Simulation summary

1. triclinic C<sub>2</sub>H<sub>8</sub>NNaO<sub>6</sub>P<sub>2</sub> in P-1: r2SCAN+rVV10 shifted to the HSE06 gap direct-transition absorption onset at α = 1 × 10⁴ cm⁻¹ 7.61 eV, calculated optical absorption onset relative to E<sub>g</sub> 0.39 eV, direct-transition absorption onset at α = 10 × 10⁴ cm⁻¹ 8.47 eV, direct absorption coefficient at 589 nm 0.00 per μm, ideal solar cell efficiency η (thickness L = 0.5 μm, direct absorption) 0.0 %
2. tetragonal Ag<sub>2</sub>TcF<sub>6</sub> in P4<sub>2</sub>/mnm: r2SCAN shifted to the HSE06 gap direct-transition absorption onset at α = 1 × 10⁴ cm⁻¹ 4.13 eV, calculated optical absorption onset relative to E<sub>g</sub> 0.36 eV, direct-transition absorption onset at α = 10 × 10⁴ cm⁻¹ 4.30 eV, direct absorption coefficient at 589 nm 0.00 per μm, ideal solar cell efficiency η (thickness L = 0.5 μm, direct absorption) 0.0 %
3. orthorhombic Rb<sub>2</sub>HfO<sub>3</sub> in Cmcm: r2SCAN shifted to the HSE06 gap direct-transition absorption onset at α = 1 × 10⁴ cm⁻¹ 5.65 eV, calculated optical absorption onset relative to E<sub>g</sub> 0.60 eV, direct-transition absorption onset at α = 10 × 10⁴ cm⁻¹ 6.27 eV, direct absorption coefficient at 589 nm 0.00 per μm, ideal solar cell efficiency η (thickness L = 0.5 μm, direct absorption) 0.0 %
4. tetragonal Na<sub>2</sub>Gd<sub>2</sub>Ti<sub>3</sub>O<sub>10</sub> in I4/mmm: r2SCAN shifted to the HSE06 gap direct-transition absorption onset at α = 1 × 10⁴ cm⁻¹ 4.55 eV, calculated optical absorption onset relative to E<sub>g</sub> 0.88 eV, direct-transition absorption onset at α = 10 × 10⁴ cm⁻¹ 4.79 eV, direct absorption coefficient at 589 nm 0.00 per μm, ideal solar cell efficiency η (thickness L = 0.5 μm, direct absorption) 0.0 %
5. orthorhombic Li<sub>2</sub>InAlF<sub>6</sub> in Imm2: r2SCAN shifted to the HSE06 gap direct-transition absorption onset at α = 1 × 10⁴ cm⁻¹ 5.36 eV, calculated optical absorption onset relative to E<sub>g</sub> 0.30 eV, direct-transition absorption onset at α = 10 × 10⁴ cm⁻¹ 5.40 eV, direct absorption coefficient at 589 nm 0.00 per μm, ideal solar cell efficiency η (thickness L = 0.5 μm, direct absorption) 0.0 %
6. Sr2OI2 in Ibam: r2SCAN+rVV10 shifted to the HSE06 gap direct-transition absorption onset at α = 1 × 10⁴ cm⁻¹ 4.69 eV, calculated optical absorption onset relative to E<sub>g</sub> 0.35 eV, direct-transition absorption onset at α = 10 × 10⁴ cm⁻¹ 5.46 eV, direct absorption coefficient at 589 nm 0.00 per μm, ideal solar cell efficiency η (thickness L = 0.5 μm, direct absorption) 0.0 %
7. trigonal Cs<sub>3</sub>Y(BO<sub>3</sub>)<sub>2</sub> in P-3m1: r2SCAN shifted to the HSE06 gap direct-transition absorption onset at α = 1 × 10⁴ cm⁻¹ 5.24 eV, calculated optical absorption onset relative to E<sub>g</sub> 0.89 eV, direct-transition absorption onset at α = 10 × 10⁴ cm⁻¹ 6.98 eV, direct absorption coefficient at 589 nm 0.00 per μm, ideal solar cell efficiency η (thickness L = 0.5 μm, direct absorption) 0.0 %
8. MnZr2TaO8 in C2/m: r2SCAN+U shifted to the HSE06 gap direct-transition absorption onset at α = 1 × 10⁴ cm⁻¹ 3.03 eV, calculated optical absorption onset relative to E<sub>g</sub> 0.35 eV, direct absorption coefficient at 589 nm 0.00 per μm, ideal solar cell efficiency η (thickness L = 0.5 μm, direct absorption) 3.6 %